PBEsol predicts that monoclinic ordered Ge₀.₂₅Si₀.₇₅O₂ (space group P2/m) (uniaxial strain ε = +1% along [100]) has a longest Si–X distance (X = first-shell neighbor) of 1.820 Å and an average Poisson strain of -0.289 %.
r²SCAN gives orthorhombic ordered Si₀.₅Ge₀.₂₅Sn₀.₂₅ (space group Fmm2) a longest Si–X distance (X = first-shell neighbor) of 2.626 Å.